| Formula | Symmetry | Theory | Result |
|---|---|---|---|
| rhombohedral Cs3SbF6 | R3 | r2SCAN meta-GGA | effective hole mass parallel to the ab plane 21 mₑ; hole effective mass along [001] 8.8 mₑ |
| triclinic C6H34B20N2O2 | P-1 | r2SCAN+rVV10 | hole effective mass m_h* at 9° from [100] 10 mₑ; effective mass of holes at 11° to the ac-plane normal 21 mₑ |